Simulation summary

We ran r2SCAN on the (10-14) surface of ScZnPO (R-3m) and found that its surface ionization energy calculated with the slab's functional is 4.64 eV and its surface electron affinity calculated with the slab's functional is 3.85 eV.